First-principles data

Mo5As4 in #87, gap: HSE06 by r2SCAN, with independent particles → thickness for OD 3 at 193 nm 40 nm, 193 nm refractive index (RI) of the film 1.87, optical constant k of the film at 193 nm 2.66